crystal & space group & method & result & expt. \\
\hline
SrMgNiH4 & P213 & DFT-r2SCAN & energy above hull 0.0 meV/atom; cohesive energy 3.00 eV/atom; density 3.57 g/cm³ & - \\
KBe2(BO3)F2 & R-3c & DFT-r2SCAN & energy above hull 0.0 meV/atom; cohesive energy 5.81 eV/atom; density 2.44 g/cm³ & KBe2(BO3)F2 (R32): density 2.4 g/cm³ (single crystal) \\
MgNiPtO4 & Imma & r2SCAN+U & energy above hull 4 meV/atom; density 7.33 g/cm³; formation energy with spin-orbit coupling -1.564 eV/atom & - \\
TlScMo2O8 & P-3m1 & DFT-r2SCAN & energy above hull 7 meV/atom; cohesive energy 5.73 eV/atom; density 4.35 g/cm³; formation energy with spin-orbit coupling -2.374 eV/atom & - \\
hexagonal disodium diselenide & #189 & r2SCAN+rVV10 & energy above hull 20 meV/atom; cohesive energy 2.88 eV/atom; density 3.34 g/cm³ & Na2Se2 (Li2O2 type, P63/mmc): density 3.35 g/cm³ \\
monoclinic La$_{4}$CoTe & #15 & DFT-r2SCAN & energy above hull 109 meV/atom; cohesive energy 4.33 eV/atom; density 6.33 g/cm³; formation energy with spin-orbit coupling -0.541 eV/atom & - \\
hexagonal Eu(SH)I & #186 & r2SCAN+rVV10 & energy above hull 31 meV/atom; cohesive energy 3.68 eV/atom; density 4.63 g/cm³; formation energy with spin-orbit coupling -1.354 eV/atom & - \\
orthorhombic SrLa$_{2}$SnN$_{4}$ & #63 & DFT-r2SCAN & energy above hull 73 meV/atom; cohesive energy 4.95 eV/atom; density 6.15 g/cm³; formation energy with spin-orbit coupling -0.938 eV/atom & - \\
monoclinic Eu(HF)(BF$_{4}$)$_{2}$F & #11 & DFT-r2SCAN & energy above hull 0.0 meV/atom; cohesive energy 4.97 eV/atom; density 3.72 g/cm³ & - \\
monoclinic Cu$_{2}$NiO$_{4}$ & #12 & r2SCAN+U & energy above hull 98 meV/atom; density 5.46 g/cm³ & - \\
wöhlerite (Na$_{2}$Ca$_{4}$ZrNbSi$_{4}$O$_{17}$F) & - & DFT-r2SCAN & energy above hull 0.0 meV/atom; cohesive energy 6.25 eV/atom; density 3.44 g/cm³ & - \\
trigonal KNaHfF$_{6}$ & #163 & DFT-r2SCAN & energy above hull 32 meV/atom; cohesive energy 5.16 eV/atom; density 3.75 g/cm³; formation energy with spin-orbit coupling -3.654 eV/atom & - \\
rhombohedral RbPuTe$_{2}$ & #166 & r2SCAN+rVV10 & energy above hull 0.0 meV/atom; cohesive energy 3.84 eV/atom; density 6.29 g/cm³; formation energy with spin-orbit coupling -1.429 eV/atom & - \\
monoclinic SnGe$_{2}$O$_{6}$ & #15 & DFT-r2SCAN & energy above hull 78 meV/atom; cohesive energy 4.88 eV/atom; density 5.00 g/cm³; formation energy with spin-orbit coupling -1.754 eV/atom & - \\
RbCaCdBr5 & C2/c & r2SCAN+rVV10 & energy above hull 54 meV/atom; cohesive energy 3.20 eV/atom; density 3.72 g/cm³ & - \\
monoclinic C$_{8}$H$_{15}$Cl$_{3}$N$_{2}$O$_{4}$ & #4 & r2SCAN+rVV10 & energy above hull 216 meV/atom; cohesive energy 4.27 eV/atom; density 1.68 g/cm³ & - \\